{"compound": "InP/InAs heterojunction, (001) orientation, at the in-plane lattice constant of InP", "method": "HSE06 + SOC", "CBM of InAs relative to InP [eV]": -0.485, "VBM of InP relative to InAs [eV]": -0.581, "computed energy gap of InP [eV]": 1.38, "computed energy gap of InAs [eV]": 0.319, "experimental value": "the interface of InP with InAs: conduction band offset 0.5 eV (InP's edge is the higher)"}
{"compound": "VFe3Pt4", "space_group": "No. 51", "method": "r2SCAN", "average Bader volume of V [Å3]": 9.4, "average Bader volume of Fe [Å3]": 10.2, "average Bader volume of Pt [Å3]": 18.0}
{"compound": "TlCuTiTe3 (010) surface", "space_group": "No. 11", "system": "film 5.8 angstroms in thickness", "method": "r2SCAN", "average DOS within approximately ±0.2 eV of the Fermi level [states/eV per atom]": 0.539}
{"compound": "hexagonal lanthana", "system": "complex formed by a vacancy on the oxygen sublattice and nitrogen incorporated on the oxygen sublattice", "method": "HSE06", "remark": "N_O–v_O(+6) has rearranged away from the named sites; N_O–v_O(+6) may not be converged; a level of N_O–v_O may be missing", "total magnetization for charge state q = +6 [μB]": 1}
{"compound": "YPd2Sn", "space_group": "No. 225", "method": "r2SCAN", "softest optical mode frequency at q = 0 (negative if unstable) [cm^-1]": 60.16}
{"compound": "MgMnF4", "space_group": "No. 14", "method": "r²SCAN+U", "ΔEf [eV/atom]": -3.40}
{"compound": "CsYbCoS3", "space_group": "Cmcm", "system": "at 300 K", "method": "r²SCAN+rVV10", "third-order anharmonic force in classically sampled thermal configurations as a percent of the harmonic force": 21, "percentage contribution of four-phonon processes to the scattering of heat-carrying phonons": 13, "percentage contribution of tunneling to thermal conductivity": 2}
{"compound": "Mg3AgBi", "space_group": "No. 11", "method": "r2SCAN", "spectral extent of optical hyperbolicity [eV]": 0.00, "average interband dielectric loss factor ε″ over the 800–2500 nm band": 35}
{"compound": "CsSH", "space_group": "I4/m", "system": "holes", "method": "r²SCAN + SOC", "thermoelectric power at 600 K and a carrier density of 1e+18 cm⁻³ [μV/K]": 756, "thermoelectric power at 600 K and a carrier density of 1e+19 cm⁻³ [μV/K]": 558, "thermoelectric power at 600 K and a carrier density of 1e+20 cm⁻³ [μV/K]": 364, "thermoelectric power at 600 K and a carrier density of 1e+21 cm⁻³ [μV/K]": 194}
{"compound": "glassy Ti-Hf-O (cation ratio Ti:Hf = 73:27)", "method": "r²SCAN with HSE06's shift", "remark": "a learned potential made the glass", "computed Tauc bandgap Eg [eV]": 4.109, "refractive index (633 nm)": 2.302}
{"compound": "AgBeCl3", "space_group": "No. 14", "method": "r²SCAN+rVV10", "ΔEf [eV/atom]": -1.26}
{"compound": "Sc3As2Te", "space_group": "No. 139", "method": "r2SCAN", "ħω_p (intraband, unscreened) [eV]": 3.90, "smallest eigenvalue of the unscreened plasma frequency tensor [eV]": 3.73, "energy of the lowest plasmon mode [eV]": 17.14, "solar energy absorption of an opaque layer [%]": 61, "daylight transmission at 10 nm thickness [%]": 40, "spectral extent of optical hyperbolicity [eV]": 0.00}